Within DFT (r2SCAN), Ba$_{3}$Pd$_{3}$Sn (Cmcm, #63) is found to have an electrons per atom (filled shells, Sn 5p) of 3.4 and a band centre from the Fermi level (filled shells, Sn 5p) of -2.02 eV.
Within DFT (r2SCAN), La$_{2}$Al$_{3}$Ge (Pmm2, #25) is found to have an electrons per atom (filled shells, Ge 4s) of 1.2, a band centre from the Fermi level (filled shells, Ge 4s) of -9.11 eV, an electrons per atom (filled shells, Ge 4p) of 3.0 and a band centre from the Fermi level (filled shells, Ge 4p) of -2.81 eV.
Within DFT (r2SCAN), LaPt$_{2}$Zn$_{3}$ (P6/mmm, #191) is found to have an electrons per atom (filled shells, Zn 3d) of 10 and a band centre from the Fermi level (filled shells, Zn 3d) of -7.49 eV.
Fe$_{4}$GaGe$_{3}$ (R3, #146) was studied in DFT (r2SCAN), where its electrons per atom (filled shells, Ge 4s) equals 1.4, its band centre from the Fermi level (filled shells, Ge 4s) equals -9.37 eV, its electrons per atom (filled shells, Ge 4p) equals 2.9 and its band centre from the Fermi level (filled shells, Ge 4p) equals -4.53 eV.
Within r2SCAN+rVV10, MnNbTe2 (Cmce) is found to have an electrons per atom (filled shells, Mn 3d) of 5.7, a band centre from the Fermi level (filled shells, Mn 3d) of -2.96 eV, an electrons per atom (filled shells, Nb 4d) of 4.4, a band centre from the Fermi level (filled shells, Nb 4d) of -2.50 eV, an electrons per atom (filled shells, Te 5s) of 1.8 and a band centre from the Fermi level (filled shells, Te 5s) of -11.87 eV.
Within DFT (r2SCAN), Sr$_{2}$Ag$_{4}$GaSn$_{3}$ (P$\bar{4}$m2, #115) is found to have an electrons per atom (filled shells, Sn 5s) of 1.6, a band centre from the Fermi level (filled shells, Sn 5s) of -7.37 eV, an electrons per atom (filled shells, Sn 5p) of 3.4 and a band centre from the Fermi level (filled shells, Sn 5p) of -2.31 eV.
Ta$_{6}$RhSb (Pm$\bar{3}$, #200) was studied in DFT (r2SCAN), where its electrons per atom (filled shells, Sb 5p) equals 3.4 and its band centre from the Fermi level (filled shells, Sb 5p) equals -5.07 eV.
Within r2SCAN+rVV10, Tl$_{3}$ErSb$_{2}$S$_{6}$ (C2/m, #12) is found to have an electrons per atom (filled shells, Sb 5p) of 2.2, an electrons per atom (filled shells, S 3p) of 4.6 and a band centre from the valence band top (filled shells, S 3p) of -2.62 eV.
IrWTe$_{4}$ (Cm, #8) was studied in r2SCAN+rVV10, where its electrons per atom (filled shells, Te 5p) equals 4.1 and its band centre from the valence band top (filled shells, Te 5p) equals -3.70 eV.
Cu3POSe3 (Cm) was studied in DFT (r2SCAN), where its electrons per atom (filled shells, Cu 3d) equals 9.8, its band centre from the valence band top (filled shells, Cu 3d) equals -2.32 eV, its electrons per atom (filled shells, P 3p) equals 1.9, its band centre from the valence band top (filled shells, P 3p) equals -6.61 eV, its electrons per atom (filled shells, O 2p) equals 5.0 and its band centre from the valence band top (filled shells, O 2p) equals -6.13 eV.
La2Pd3Al4Ge (P-4m2) was studied in DFT (r2SCAN), where its electrons per atom (filled shells, La 5d) equals 2.1, its band centre from the Fermi level (filled shells, La 5d) equals -2.26 eV, its electrons per atom (filled shells, La 4f) equals 0.2, its band centre from the Fermi level (filled shells, La 4f) equals -1.83 eV, its electrons per atom (filled shells, Pd 4d) equals 9.3 and its band centre from the Fermi level (filled shells, Pd 4d) equals -3.59 eV.
Within DFT (r2SCAN), Sr$_{2}$RuPtIn$_{4}$ (Amm2, #38) is found to have an electrons per atom (filled shells, Ru 4d) of 7.7, a band centre from the Fermi level (filled shells, Ru 4d) of -1.44 eV, an electrons per atom (filled shells, Pt 5d) of 9.2, a band centre from the Fermi level (filled shells, Pt 5d) of -3.19 eV, an electrons per atom (filled shells, In 5s) of 1.3 and a band centre from the Fermi level (filled shells, In 5s) of -5.59 eV.
KLiWO$_{4}$·H$_{2}$O (Pbca, #61) was studied in DFT (r2SCAN), where its electrons per atom (filled shells, K 3p) equals 6.0, its band centre from the valence band top (filled shells, K 3p) equals -10.69 eV, its electrons per atom (filled shells, W 5d) equals 3.2, its band centre from the valence band top (filled shells, W 5d) equals -2.98 eV, its electrons per atom (filled shells, O 2p) equals 4.9 and its band centre from the valence band top (filled shells, O 2p) equals -1.66 eV.
Within r2SCAN+rVV10, C$_{6}$H$_{13}$NO$_{2}$ (P1, #1) is found to have an electrons per atom (filled shells, N 2p) of 3.9 and a band centre from the valence band top (filled shells, N 2p) of -6.69 eV.
Within DFT (r2SCAN), HfMn$_{4}$Sn (F$\bar{4}$3m, #216) is found to have an electrons per atom (filled shells, Sn 5p) of 3.2 and a band centre from the Fermi level (filled shells, Sn 5p) of -3.90 eV.
La$_{5}$Ge$_{2}$As (I4/mcm, #140) was studied in DFT (r2SCAN), where its electrons per atom (filled shells, La 5d) equals 2.2, its band centre from the Fermi level (filled shells, La 5d) equals -1.67 eV, its electrons per atom (filled shells, La 4f) equals 0.1, its band centre from the Fermi level (filled shells, La 4f) equals -1.39 eV, its electrons per atom (filled shells, Ge 4s) equals 1.3 and its band centre from the Fermi level (filled shells, Ge 4s) equals -8.05 eV.
Rb$_{3}$TmY$_{2}$O$_{6}$ (C2/m, #12) was studied in DFT (r2SCAN), where its electrons per atom (filled shells, Rb 4p) equals 5.9, its band centre from the valence band top (filled shells, Rb 4p) equals -9.98 eV, its electrons per atom (filled shells, Tm 5d) equals 1.3, its band centre from the valence band top (filled shells, Tm 5d) equals -1.58 eV, its electrons per atom (filled shells, Y 4d) equals 1.2 and its band centre from the valence band top (filled shells, Y 4d) equals -1.57 eV.
Ti$_{2}$RuIr (P4/mmm, #123) was studied in DFT (r2SCAN), where its electrons per atom (filled shells, Ti 3d) equals 2.8, its band centre from the Fermi level (filled shells, Ti 3d) equals -3.25 eV, its electrons per atom (filled shells, Ru 4d) equals 7.4, its band centre from the Fermi level (filled shells, Ru 4d) equals -3.44 eV, its electrons per atom (filled shells, Ir 5d) equals 8.0 and its band centre from the Fermi level (filled shells, Ir 5d) equals -4.11 eV.
KH$_{4}$F$_{5}$ (I4$_{1}$/a, #88) was studied in DFT (r2SCAN), where its electrons per atom (filled shells, K 3p) equals 6.0, its band centre from the valence band top (filled shells, K 3p) equals -7.98 eV, its electrons per atom (filled shells, H 1s) equals 0.3, its band centre from the valence band top (filled shells, H 1s) equals -4.37 eV, its electrons per atom (filled shells, F 2p) equals 5.6 and its band centre from the valence band top (filled shells, F 2p) equals -1.04 eV.
CaY$_{2}$InO (P4/mmm, #123) was studied in DFT (r2SCAN), where its electrons per atom (filled shells, Y 4d) equals 2.0, its band centre from the Fermi level (filled shells, Y 4d) equals -2.39 eV, its electrons per atom (filled shells, In 5s) equals 1.2, its band centre from the Fermi level (filled shells, In 5s) equals -6.06 eV, its electrons per atom (filled shells, In 5p) equals 2.9 and its band centre from the Fermi level (filled shells, In 5p) equals -1.97 eV.
Ba$_{3}$Ga$_{2}$Si$_{3}$ (Cmcm, #63) was studied in DFT (r2SCAN), where its electrons per atom (filled shells, Si 3p) equals 3.3 and its band centre from the Fermi level (filled shells, Si 3p) equals -2.63 eV.
Mg$_{2}$MnF$_{6}$ (P4$_{2}$/mnm, #136) was studied in r2SCAN+U, where its electrons per atom (filled shells, Mn 3d) equals 5.1, its band centre from the valence band top (filled shells, Mn 3d) equals -1.73 eV, its electrons per atom (filled shells, F 2p) equals 5.8 and its band centre from the valence band top (filled shells, F 2p) equals -4.48 eV.
Within DFT (r2SCAN), Cs$_{3}$AuF$_{6}$ (P4/mnc, #128) is found to have an electrons per atom (filled shells, Cs 5p) of 5.9, a band centre from the valence band top (filled shells, Cs 5p) of -6.05 eV, an electrons per atom (filled shells, Au 5d) of 8.6, a band centre from the valence band top (filled shells, Au 5d) of -3.55 eV, an electrons per atom (filled shells, F 2p) of 5.7 and a band centre from the valence band top (filled shells, F 2p) of -2.66 eV.
Cs2TiI5Br (I4mm) was studied in r2SCAN+rVV10, where its electrons per atom (filled shells, Br 4p) equals 5.4 and its band centre from the valence band top (filled shells, Br 4p) equals -2.43 eV.